First-principles data

Formula & Symmetry & Functional & Result \\
\hline
MoO$_8$W$_3$ & Pmm2 & rVV10 & unit cell volume (12 atoms) 140.7 Å³ \\
Pb2SnBeTe4 & C2/m & SevenNet-l3i5 (machine-learned potential) & unit cell volume (Z = 2) 498.7 Å³ \\
Ba$_4$Br$_3$H$_4$I & I4mm & SCAN & unit cell volume 631.5 Å³; number of formula units Z 2; volume per atom 26.31 Å³ \\
Ba2BiAcO6 & Fm-3m & DFT-r2SCAN & unit cell volume (40 atoms) 722.8 Å³ \\
B$_2$Cs$_3$I$_9$ & P-3m1 & r²SCAN+rVV10 & unit cell volume (14 atoms) 602.4 Å³; volume per atom 43.03 Å³ \\
Ge$_5$Sn & Imm2 & SevenNet-0 (machine-learned potential) & unit cell volume 310.2 Å³; number of formula units Z 2 \\
Zr6CN5 & P4/mmm & DFT-r2SCAN & unit cell volume (Z = 1) 146.8 Å³ \\
C15 Co$_2$Ti & - & DFT-PBEsol & unit cell volume (24 atoms) 280.3 Å³ \\
AsSY & Pnma & r²SCANh & unit cell volume 249.4 Å³; number of formula units Z 4 \\
C$_3$SiTaW & P3m1 & TM & unit cell volume 73.50 Å³; number of atoms in the cell 6 \\
PSi & Cm & DFT-r2SCAN & unit cell volume (Z = 8) 349.4 Å³; volume per atom 21.84 Å³ \\
SSe$_3$W$_2$ & P3m1 & r²SCAN+rVV10 & unit cell volume 120.4 Å³; number of atoms in the cell 6 \\
WMoSSe3 & P3m1 & PBE+D3(BJ) & unit cell volume 114.9 Å³; number of formula units Z 1 \\
Ba$_3$Nb$_6$O$_{26}$Si$_4$ & P31m & DFT-r2SCAN & unit cell volume (39 atoms) 551.9 Å³; volume per atom 14.15 Å³ \\
K2SCl4 & I4/mmm & DFT-HSE06 & unit cell volume 427.0 Å³; number of formula units Z 2 \\
TcZr$_4$ & I4/m & DFT-r2SCAN & unit cell volume (10 atoms) 210.8 Å³ \\